Simulation summary

crystal	space group	theory	remark	formation energy from the elements [eV atom⁻¹]
trigonal TiNb2CN2	P-3m1	DFT (PBEsol)	doubtful: it includes the strain energy of another functional's geometry	-1.41